Simulation summary

crystal & symmetry & method & volume of the unit cell [Å³] & number of formula units Z & volume per atom [Å³] \\
\hline
intermetallic MgPdPt$_{4}$ & P2$_{1}$/m & r²SCAN & 183.0 & 2 & 15.25 \\